Simulation summary

Q: What does r2SCAN+rVV10 give for C₁₀H₁₃NO₆ (space group P1, no. 1)?
A: The bulk modulus B is 17 GPa.